{"compound": "PdSe2 (palladium diselenide)", "space_group": "Pnnm", "method": "PBEsol+DMFT", "Sommerfeld coefficient [mJ/(mol K²)]": 4.542}
{"compound": "tetragonal rutile vanadium dioxide (VO2)", "method": "PBEsol+DMFT", "Sommerfeld coefficient [mJ/(mol K²)]": 21.093}
{"compound": "ordered Ga0.5Al0.5As", "space_group": "P3m1", "method": "PET-OMAD-S (machine-learned potential)", "entropy at 298.15 K [J/(mol K)]": 62.66}
{"compound": "La4GaSeS2", "space_group": "P2/m", "method": "r²SCAN+rVV10", "formation energy relative to the convex hull [meV per atom]": 47, "cohesive energy (E_coh) [eV/atom]": 5.54, "DOS(EF) [per eV per atom]": 0.50, "γ_band [mJ/(mol K²)]": 9.44, "density [g/cm3]": 5.81}